Compound & Symmetry & Theory & Result \\
\hline
monoclinic Na₂AuCoO₄ & Pm & DFT (LDA) & largest spin moment on one atom 1.474 μB \\
Cs3BaHg2Cl9 & P-3m1 & r2SCAN+rVV10 & mean Bader charge (Cs) 0.89 e; mean Bader charge (Ba) 1.58 e; mean Bader charge (Hg) 0.97 e; mean Bader charge (Cl) -0.69 e \\